Simulation summary

YTe2 [P4/nmm] was studied in r²SCAN+rVV10, where its E$_{hull}$ equals 40 meV/atom, its cohesive energy equals 4.49 eV per atom, its N(E$_F$) equals 0.16 per eV per atom, its unrenormalised electronic heat capacity coefficient equals 1.14 mJ/(mol K²), its ρ$_{calc}$ equals 6.59 g cm⁻³ and its heat of formation with spin-orbit effects included equals -1.368 eV per atom.

Within hybrid HSE06, quasi-harmonic to first order, at constant pressure, with the electrons' part, if any, orthorhombic gadolinium scandate (GdScO3) is found to have a specific heat at constant pressure at room temperature calculated with HSE06 of 101.0 J/(mol K).

Within PBEsol+DMFT, Co$_3$P$_4$ [Immm, orthorhombic] is found to have an electronic specific heat coefficient C$_{el}$/T of 13.146 mJ/(mol K²).

Within DFT (r2SCAN), LaAuO2 [P63/mmc] is found to have a vib. entropy (50 K) of 24.0 J/(mol K), a vib. entropy (100 K) of 52.0 J/(mol K), a vib. entropy (200 K) of 95.2 J/(mol K), a vib. entropy (298 K) of 127.2 J/(mol K), a vib. entropy (600 K) of 190.8 J/(mol K) and a vib. entropy (1000 K) of 240.4 J/(mol K).